compound & space group & method & result \\
\hline
YZrTaO6 & P42nm & r²SCAN & volume of the unit cell 234.9 Å³; number of formula units Z 2 \\
B$_6$Co$_{12}$GaInNaNi$_8$ & F$\bar{4}$3m, cubic & r²SCAN & volume of the conventional unit cell 1173 Å³; number of formula units Z 4 \\
Zn5Ge & Cmmm & r²SCAN & conventional cell volume (12 atoms) 181.9 Å³ \\
palmierite-type Ba$_3$P$_2$O$_8$ & - & r²SCAN & unit cell volume (hexagonal axes) 572.8 Å³; number of atoms in the cell 39 \\
face-centered cubic elemental tin & - & PBEsol & cell volume (4 atoms) 105.8 Å³ \\
Cd$_3$HgZnS$_5$ & Cm & PBEsol & unit cell volume (20 atoms) 472.2 Å³ \\
Ba5CaGa2O2 & I4/mmm & HSE06 & volume of the conventional unit cell 612.4 Å³; number of formula units Z 2; volume per atom 30.62 Å³ \\
Ti$_3$NbRu$_3$Co & P4mm & PBEsol & unit-cell volume (8 atoms) 112.8 Å³ \\
LiAg$_2$ & P6/mmm & r²SCAN & unit-cell volume 52.68 Å³; number of formula units Z 1; volume per atom 17.56 Å³ \\
In5GaN5As & Cm & PET-MAD-S 1.6 (machine-learned potential) & conventional cell volume (24 atoms) 395.0 Å³; volume per atom 16.46 Å³ \\
CaTi2F10 & C2 & r²SCAN & conventional cell volume (Z = 2) 409.0 Å³ \\
NaInGe$_2$Cl$_6$ & C2/c & r2SCAN+rVV10 & volume of the unit cell (40 atoms) 1122 Å³; volume per atom 28.06 Å³ \\